ZrRe₄Si₂ (Cmmm, #65) / r2SCAN / magnetic moment 0.00 μB per formula unit
Co₂Pd (I4/mmm, #139) / r2SCAN / total magnetic moment 4.19 μB/formula unit
LiTaWO6 (P-421m) / r2SCAN / magnetic moment 0.00 μB per formula unit
ZrSeS₂ (P2₁/m, #11) / r2SCAN+rVV10 / total magnetic moment 0.00 μB per formula unit